DFT results

Within DFT-r2SCAN, VSbO4 (space group P21/c, #14) is found to have a formation energy from the elements of -2.07 eV atom⁻¹.